Computed values

DFT-PBEsol predicts that In<sub>2</sub>BP<sub>3</sub>O<sub>12</sub> (space group P6<sub>3</sub>/m) has a volume of the conventional unit cell of 457.2 Å³, a number of atoms in the cell of 36 and a volume per atom of 12.70 Å³.
r2SCAN+rVV10 gives Si<sub>4</sub>SO<sub>10</sub> (space group C2) a volume of the conventional unit cell (Z = 2) of 453.3 Å³.
DFT (r2SCAN) gives cesium lithium tungstate (space group P6<sub>3</sub>) a volume of the conventional unit cell of 561.7 Å³, a number of formula units Z of 4 and a volume per atom of 20.06 Å³.
PET-OMat-S (machine-learned potential) predicts that Hf<sub>8</sub>Cr (space group I4/mmm) has a volume of the conventional unit cell (18 atoms) of 381.7 Å³.
rVV10 gives delta′-niobium nitride a volume of the conventional unit cell (4 atoms) of 44.91 Å³ and a volume per atom of 11.23 Å³.
DFT (r2SCAN) gives Sr<sub>2</sub>Au<sub>12</sub>Zn<sub>5</sub> (space group R-3m) a volume of the conventional unit cell (hexagonal axes) of 1077 Å³ and a number of formula units Z of 3.
DFT-PBEsol predicts that CaRhFeP2 (space group I-4m2) has a volume of the conventional unit cell (Z = 2) of 145.9 Å³ and a volume per atom of 14.59 Å³.
DFT-PBEsol gives Al<sub>4</sub>PAs<sub>2</sub>Sb (space group P-4m2) a volume of the conventional unit cell of 189.9 Å³ and a number of formula units Z of 1.
DFT (r2SCAN) gives LaNiAl<sub>4</sub> (space group Cmcm) a volume of the conventional unit cell of 440.6 Å³ and a number of atoms in the cell of 24.
SevenNet-0 (machine-learned potential) gives zinc-blende GaAs (space group F-43m) a volume of the conventional unit cell of 190.2 Å³ and a number of atoms in the cell of 8.
PET-OMat-S (machine-learned potential) gives Ta<sub>7</sub>Ge (space group Pm-3) a volume of the conventional unit cell of 144.4 Å³, a number of atoms in the cell of 8 and a volume per atom of 18.05 Å³.
DFT-PBEsol gives zinc metatitanate (space group Pnma) a volume of the conventional unit cell (20 atoms) of 196.9 Å³.
r2SCAN+D3(BJ)-ATM gives InGa<sub>4</sub>AlN<sub>6</sub> (space group Cm) a volume of the conventional unit cell (Z = 2) of 282.0 Å³.
WC gives LiLuF4 (space group I41/a) a volume of the conventional unit cell of 277.7 Å³ and a number of formula units Z of 4.
revPBE+D3 gives Pr<sub>2</sub>Te<sub>4</sub>O<sub>11</sub> (space group C2/c) a volume of the conventional unit cell (68 atoms) of 1050 Å³.
DFT (r2SCAN) predicts that BeZrN<sub>2</sub> (space group P2<sub>1</sub>/c) has a volume of the conventional unit cell (16 atoms) of 160.5 Å³.
DFT (r2SCAN) predicts that Na<sub>3</sub>IrF<sub>6</sub> (space group P2<sub>1</sub>/c) has a volume of the conventional unit cell of 253.4 Å³ and a number of formula units Z of 2.
MACE-MPA-0 (machine-learned potential) gives Au<sub>7</sub>GeSi (space group P3m1) a volume of the conventional unit cell (Z = 1) of 162.2 Å³.
DFT-PBEsol predicts that Pt<sub>2</sub>Pd<sub>2</sub>GeSi (space group Cm) has a volume of the conventional unit cell of 377.6 Å³, a number of atoms in the cell of 24 and a volume per atom of 15.73 Å³.
DFT (r2SCAN) predicts that Cs<sub>2</sub>Rb<sub>6</sub>AuIn<sub>11</sub> (space group R-3c) has a volume of the conventional unit cell (hexagonal axes, Z = 6) of 4968 Å³ and a volume per atom of 41.40 Å³.
DFT (LDA) predicts that LiHfIrGe (space group F-43m) has a volume of the conventional unit cell of 232.0 Å³ and a number of atoms in the cell of 16.
r2SCANh gives Lu<sub>2</sub>BiO<sub>4</sub>Br (space group P4mm) a volume of the conventional unit cell (8 atoms) of 133.6 Å³.
DFT (LDA) predicts that In<sub>5</sub>Sb<sub>4</sub>Bi (space group I-4m2) has a volume of the conventional unit cell of 692.0 Å³ and a number of atoms in the cell of 20.
DFT (r2SCAN) gives Ca2NiSn2 (space group Pmmn) a volume of the conventional unit cell of 495.0 Å³ and a number of formula units Z of 4.
LAK predicts that Na2PtO6 (space group R-3) has a volume of the conventional unit cell (hexagonal axes) of 306.9 Å³ and a number of formula units Z of 3.
DFT-PBE predicts that Co<sub>5</sub>Ag<sub>2</sub> (space group C2/m) has a volume of the conventional unit cell (14 atoms) of 182.2 Å³.
r2SCAN+rVV10 predicts that AgZnGaTe<sub>3</sub> (space group Cm) has a volume of the conventional unit cell of 354.7 Å³ and a number of atoms in the cell of 12.
DFT-PBEsol gives Sn<sub>3</sub>ZnS<sub>4</sub> (space group Pm-3m) a volume of the conventional unit cell (Z = 1) of 174.6 Å³.
DFT (r2SCAN) gives GdScMg<sub>6</sub> (space group Fm-3m) a volume of the conventional unit cell (32 atoms) of 776.3 Å³ and a volume per atom of 24.26 Å³.
r2SCAN+rVV10 predicts that β-mercuric chromate has a volume of the conventional unit cell (Z = 4) of 349.4 Å³.
DFT (r2SCAN) gives Mn<sub>12</sub>W<sub>2</sub>CrFe (space group Imm2) (remark: doubtful) a volume of the conventional unit cell (32 atoms) of 417.9 Å³.
r2SCAN+U predicts that copper diselenite (space group P2<sub>1</sub>/c) has a volume of the conventional unit cell of 447.4 Å³, a number of formula units Z of 4 and a volume per atom of 13.98 Å³.